Simulation summary

LaNi2In in Pmma by r²SCAN (remark: without LO-TO splitting) -> highest zone-center phonon frequency 231 cm-1
Nb2ScB6 in P6/mmm, No. 191 by r²SCAN (remark: without LO-TO splitting) -> highest zone-center phonon frequency 826 cm-1